[r²SCAN] Ti2Cu2La2Ra2O11 (P4/mmm): energy of formation = -2.90 eV/atom
[r²SCAN] HfZr3S6 (C2/m): energy of formation = -1.84 eV/atom